Computed values

When calcium magnesium germanide (CaMgGe) (F-43m, #216) is calculated with PBEsol, the cell volume per atom is 25 Å³ per atom.
We ran MACE-MPA-0 (machine-learned potential) on RuIrGeTi (P4mm, #99) and found that its lowest optical phonon frequency at Γ (imaginary shown as negative) is 89.97 cm-1.
We ran r2SCAN on intermetallic Fe2Co (Cmmm, #65) and found that its computed band-gap energy is 0.0 eV.
When NaCl-type potassium bromide is calculated with PBEsol, the CBM effective mass is 0.37 mₑ. Experimentally, it has an electron mass of 0.71 m_e (rock salt, polaron mass).
We ran MACE-MPA-0 (machine-learned potential) on intermetallic Ag3Cu3Sn2 (Pmm2, #25) (-1.5% (001) biaxial strain) and found that its energy difference ΔE with respect to the unstrained lattice is 2.013 meV per atom and its mean in-plane normal stress in the tension-positive convention is -1.235 GPa.
We ran r2SCAN+rVV10 on calcium actinium telluride (CaAc2Te7) (Cmmm, #65) and found that its minimum plasma energy over polarizations is 0.45 eV, its integrated solar absorptance A_sol of an optically flat surface is 46 %, its plasmonic quality factor −ε1/ε2 at 555 nm is 0.68, its reflectance R at λ = 555 nm is 62 % and its difference in reflectivity between polarization directions at a wavelength of 555 nm is 59 points.
We ran r2SCAN+rVV10 on lead hafnium selenide (PbHfSe3) (P21/m, #11) and found that its enthalpy of formation is -1.1 eV/atom.
When cerium ruthenium phosphide (CeRuP) (I41md, #109) is calculated with PBE, the density is 7.84 g cm⁻³, the signed distance to the hull of all other phases (positive above) is 16 meV per atom, the cohesion energy is 5.87 eV/atom and the DOS at the Fermi level is 0.95 per eV per atom.
We ran HSE (33% exact exchange) defect energies with mass action on 10^20.1 cm⁻³ Cd-doped CuInSe2 from growth at 950 °C, Cu share 1 and anion share 0.95 and found that its log₁₀(p/cm⁻³) is 19.89, its log10 of the compensating charge density in cm⁻³ is 19.59 and its μ − μ_sat is -0.163 eV.
We ran HSE06 on gold aluminum oxide (AuAlO2) (I41/a, #88) and found that its computed Eg^dir is 1.28 eV.
We ran r2SCAN on Ba2SrTeO6 (C2/m, #12) (temperature: 300) and found that its κL along the highest-κ direction at 300 K (r2SCAN, BTE) is 1.03 W/(m K), its isotopically pure average lattice thermal conductivity at 300 K (r2SCAN, BTE) is 1.01 W/(m K), its Γ_4ph/Γ_total of heat-carrying phonons at 300 K (r2SCAN, BTE) is 29 % and its Λ50 at 300 K (phonon BTE, r2SCAN) is 1.7 nm.
We ran HSE (33% exact exchange) defect energies in mass action on SnS grown at 300 °C with anion share 1, incorporating 30% SnSe and 10^18.4 sodium atoms per cm³ and found that its log₁₀(p/cm⁻³) is 18.43 and its μ − μ_sat is -0.121 eV.